{"formula": "Cd1 Pr1 Rb1 Se3", "sg": "Cmcm, No. 63", "xc": "r2SCAN+rVV10", "shear modulus [GPa]": 13, "Young's modulus [GPa]": 34}
{"formula": "scheelite-type YVO4", "sg": "I41/a", "case": "-1% biaxial strain in the (100) plane", "xc": "DD-RSH-CAM", "theoretical band gap [eV]": 5.77, "measured": "unstrained YVO4 (I41/amd): band gap 3.8 eV"}
{"formula": "Au4AlGa", "sg": "Pmc21", "xc": "HSEsol", "theoretical band gap [eV]": 0.00}
{"formula": "Mo1 Ni3 Ti4", "sg": "Pmmm, No. 47", "xc": "r2SCAN meta-GGA", "resistivity times mean free path along worst axis [×10⁻¹⁶ Ω m²]": 17.1}
{"formula": "Sc2GeO5", "sg": "C2/c", "case": "+1% uniaxial strain along [010]", "xc": "HSE06 hybrid DFT", "electron effective mass [electron masses]": 0.67}
{"formula": "As4 Si1 Te8", "sg": "F-43m, No. 216", "xc": "the RPA on formation and cohesion (on r2SCAN's orbitals)", "cohesive energy by the RPA [eV per atom]": 2.55, "formation energy by the RPA [eV per atom]": 0.02}
{"formula": "rhombohedral GaBO3 (10-14)/TiO2 (100) (P42/mnm) junction", "xc": "r2SCAN+rVV10 with HSE06 band edges", "valence offset (film less substrate) [eV]": -0.745, "conduction offset (film less substrate) [eV]": 2.19}
{"formula": "Zr2BS", "sg": "R-3m", "xc": "r2SCAN meta-GGA", "quadrupole coupling size (B) [MHz]": 0.068, "highest NQR line (B) [MHz]": 0.034, "field gradient Vzz (S) [×10²¹ V/m²]": 0.44, "field gradient's asymmetry (S)": 0.00, "quadrupole coupling size (S) [MHz]": 0.741, "highest NQR line (S) [MHz]": 0.371}